We ran r²SCAN+U on Sr3Mn2ScO9 (P-3m1) and found that its plasma energy is 1.64 eV, its RMS Fermi velocity is 2.25 ×10⁵ m/s, its figure of merit ρ_0λ is 43.7 ×10⁻¹⁶ Ω m², its minimum plasma energy ħω_p is 1.42 eV, its maximum Drude plasma frequency is 1.74 eV and its ρλ product along the best axis is 39.4 ×10⁻¹⁶ Ω m².

When cubic RhCoZrSc (#216) is calculated with r²SCAN, the plasma energy is 4.07 eV, the RMS Fermi velocity is 5.37 ×10⁵ m/s, the figure of merit ρ_0λ is 16.6 ×10⁻¹⁶ Ω m² and the spin polarization of the current is 88 %.

When orthorhombic Al9Au2Sr3 (#71) is calculated with r²SCAN, the plasma energy is 3.98 eV, the RMS Fermi velocity is 6.03 ×10⁵ m/s, the figure of merit ρ_0λ is 19.7 ×10⁻¹⁶ Ω m², the minimum plasma energy ħω_p is 3.38 eV, the maximum Drude plasma frequency is 4.29 eV and the ρλ product along the best axis is 17.0 ×10⁻¹⁶ Ω m².

When orthorhombic Al2Ga3Sr3 (#62) is calculated with r²SCAN, the plasma energy is 2.28 eV, the RMS Fermi velocity is 3.49 ×10⁵ m/s, the figure of merit ρ_0λ is 35.3 ×10⁻¹⁶ Ω m², the minimum plasma energy ħω_p is 1.93 eV, the maximum Drude plasma frequency is 2.63 eV and the ρλ product along the best axis is 25.8 ×10⁻¹⁶ Ω m².